Computed values

Formula	Space group	System	Theory	Result
cubic Pr3Au3Bi4	I-43d	absolute temperature 600 K	r2SCAN+rVV10	size of cubic forces relative to harmonic forces in per cent for classical thermal motion 28; percentage share of four-phonon interactions in the scattering of heat-conducting phonons 8; coherence contribution to lattice thermal conductivity in percent 18
antifluorite Rb2S	Fm-3m	at 300 K	r2SCAN+rVV10	size of cubic forces relative to harmonic forces in per cent for classical thermal motion 29; percentage share of four-phonon interactions in the scattering of heat-conducting phonons 18; coherence contribution to lattice thermal conductivity in percent 2
MgVO(AsO4)	P212121	at 300 K	DFT-r2SCAN	size of cubic forces relative to harmonic forces in per cent for classical thermal motion 16; percentage share of four-phonon interactions in the scattering of heat-conducting phonons 20; coherence contribution to lattice thermal conductivity in percent 35
La4N2Te2S	C2/m	at 600 K	r2SCAN+rVV10	size of cubic forces relative to harmonic forces in per cent for classical thermal motion 21; percentage share of four-phonon interactions in the scattering of heat-conducting phonons 12; coherence contribution to lattice thermal conductivity in percent 9
scheelite scandium vanadate	-	absolute temperature 600 K	DFT-r2SCAN	size of cubic forces relative to harmonic forces in per cent for classical thermal motion 20; percentage share of four-phonon interactions in the scattering of heat-conducting phonons 9; coherence contribution to lattice thermal conductivity in percent 31
orthorhombic Zn3CoO4	Pmn2_1	absolute temperature 300 K	r2SCAN+U	size of cubic forces relative to harmonic forces in per cent for classical thermal motion 22; percentage share of four-phonon interactions in the scattering of heat-conducting phonons 15; coherence contribution to lattice thermal conductivity in percent 1
monoclinic CuGeSiP3	Cm	absolute temperature 600 K	DFT-r2SCAN	size of cubic forces relative to harmonic forces in per cent for classical thermal motion 22; percentage share of four-phonon interactions in the scattering of heat-conducting phonons 11; coherence contribution to lattice thermal conductivity in percent 1
monoclinic BaUO2(PO4)F	P2_1/c	absolute temperature 300 K	DFT-r2SCAN	size of cubic forces relative to harmonic forces in per cent for classical thermal motion 15; percentage share of four-phonon interactions in the scattering of heat-conducting phonons 22; coherence contribution to lattice thermal conductivity in percent 36
OI-hafnium oxide	-	absolute temperature 300 K	DFT-r2SCAN	size of cubic forces relative to harmonic forces in per cent for classical thermal motion 12; percentage share of four-phonon interactions in the scattering of heat-conducting phonons 3; coherence contribution to lattice thermal conductivity in percent 4
tetragonal ordered Sn0.25Ge0.25Si0.5	I-42d	absolute temperature 300 K	DFT-r2SCAN	size of cubic forces relative to harmonic forces in per cent for classical thermal motion 15; percentage share of four-phonon interactions in the scattering of heat-conducting phonons 10; coherence contribution to lattice thermal conductivity in percent 0.00
orthorhombic antiperovskite Ca3PN	-	absolute temperature 300 K	DFT-r2SCAN	size of cubic forces relative to harmonic forces in per cent for classical thermal motion 16; percentage share of four-phonon interactions in the scattering of heat-conducting phonons 10; coherence contribution to lattice thermal conductivity in percent 15
SrPd(PO4)2	C2/c	at 600 K	DFT-r2SCAN	size of cubic forces relative to harmonic forces in per cent for classical thermal motion 20; percentage share of four-phonon interactions in the scattering of heat-conducting phonons 19; coherence contribution to lattice thermal conductivity in percent 30
triclinic SrAuF6	P-1	absolute temperature 300 K	DFT-r2SCAN	size of cubic forces relative to harmonic forces in per cent for classical thermal motion 19; percentage share of four-phonon interactions in the scattering of heat-conducting phonons 13; coherence contribution to lattice thermal conductivity in percent 15
monoclinic TaOBr2Cl	C2/m	absolute temperature 600 K	r2SCAN+rVV10	size of cubic forces relative to harmonic forces in per cent for classical thermal motion 24; percentage share of four-phonon interactions in the scattering of heat-conducting phonons 25; coherence contribution to lattice thermal conductivity in percent 11
monoclinic magnesium metaborate (MgB2O4)	C2/c	absolute temperature 300 K	DFT-r2SCAN	size of cubic forces relative to harmonic forces in per cent for classical thermal motion 10; percentage share of four-phonon interactions in the scattering of heat-conducting phonons 6; coherence contribution to lattice thermal conductivity in percent 2
CuCoO2 delafossite	-	absolute temperature 300 K	r2SCAN+U	size of cubic forces relative to harmonic forces in per cent for classical thermal motion 14; percentage share of four-phonon interactions in the scattering of heat-conducting phonons 12; coherence contribution to lattice thermal conductivity in percent 0.00
CuP2O6	C2/c	at 300 K	DFT-r2SCAN	size of cubic forces relative to harmonic forces in per cent for classical thermal motion 13